When Li2Ag4S3 (I-42m) is calculated with r2SCAN, the volume of the conventional unit cell (Z = 2) is 366.8 Å³ and the volume per atom is 20.38 Å³.